We ran r2SCAN on LaTiMnGe₂ (I-4m2, no. 119) and found that its shear modulus is 55.2 GPa, its elastic modulus is 136 GPa, its Poisson's coefficient ν is 0.24, its density ρ is 6.35 g cm⁻³, its modulus of hydrostatic compression is 85.8 GPa and its universal elastic anisotropy index is 0.14.
We ran r2SCAN on SrCoSc₂S₆ (C2/m, no. 12) and found that its density ρ is 3.32 g cm⁻³, its E_compound − E_competing phases is 189 meV atom⁻¹ and its cohesive energy is 4.80 eV/atom.
We ran r2SCAN+rVV10 on the Pd(111)–rutile-type TiO₂(101) interface (remark: this method failed a lab check: a work of adhesion's change between two substrates) and found that its ideal work of separation (W_sep) is 1.21 J m-2, its W_adh (upper limit 2 × metal surface energy) is 1.21 J m-2 and its contact angle is 111 °.
We ran r2SCAN on Li2In2Se3Te (C2) (remark: without LO-TO splitting) and found that its highest phonon wavenumber at q = 0 (without LO–TO splitting) is 336 cm-1.
When ScZr₅C₆ (C2/m, no. 12) is calculated with r2SCAN, the Re(ε) at 633 nm is -1.0 and the absorptive part ε2 of the complex permittivity for 633 nm light is 13.
We ran r2SCAN+rVV10 on Fd-3m ScNi2(111) on Fm-3m CdF2(111), fit 2 and found that its shortest nearest-neighbour distance across the interface is 2.00 Å and its dipole-induced potential shift at the interface is -0.545 eV.
We ran r2SCAN+rVV10 on In₂Se₃ (Imm2, no. 44) (at 600 K) and found that its v_median of heat carriers along the axis of largest κ is 1.3 km/s and its median lifetime of phonons carrying heat along the best-conducting direction is 4.8 ps.
When TiMoAl₂ (Imm2, no. 44) is calculated with PBEsol+DMFT, the largest lasting magnetic moment of any d shell in the paramagnetic regime is 0.152 μ_B, the maximum equal-time d-shell moment is 1.761 μ_B and the mass enhancement m*/m is 1.159.